Computed values

A15 Mo3Ge
functional: PET-OMAD-S (machine-learned potential)
softest optical mode frequency at q = 0 (negative if unstable): 134.6 1/cm
isotropically averaged linear thermal expansion coefficient (TEC) at 300 K: 6.389 ppm/K
Grüneisen parameter at 300 K: 1.723
heat capacity C_p at 300 K: 93.24 J/(mol K)
S_298.15: 113.00 J/(mol K)

InAg2Y (Fm-3m)
functional: PET-OMAD-S (machine-learned potential)
softest optical mode frequency at q = 0 (negative if unstable): 90.70 1/cm
isotropically averaged linear thermal expansion coefficient (TEC) at 300 K: 18.14 ppm/K
Grüneisen parameter at 300 K: 2.248
heat capacity C_p at 300 K: 101.00 J/(mol K)
S_298.15: 180.48 J/(mol K)